With r2SCAN with HSE06 band edges, we obtain for a crystalline Hf₃VN₄ electrode on amorphous ZrO₂ (remark: a learned potential made the glass; doubtful) a hole barrier of 4.341 eV.